Calculated properties

r2SCAN gives SrCeN2 (#166) (300 K) a κph ∥ a of 7.0 W m⁻¹ K⁻¹, a lattice contribution to the b-axis thermal conductivity of 7.0 W m⁻¹ K⁻¹ and a κL,c of 5.3 W m⁻¹ K⁻¹.
r2SCAN predicts that chalcopyrite GaAlAs2 (I-42d) (at 600 K) has a κph of 18 W m⁻¹ K⁻¹, a phonon thermal conductivity of the isotopically pure crystal of 18 W m⁻¹ K⁻¹, a lattice thermal conductivity κL for 100 nm grains of 7.2 W m⁻¹ K⁻¹, a phonon thermal diffusivity of 10 mm²/s, a CV of 1.77 MJ/(m³ K) and a heat-capacity-weighted anharmonic linewidth (% of frequency) of 0.94.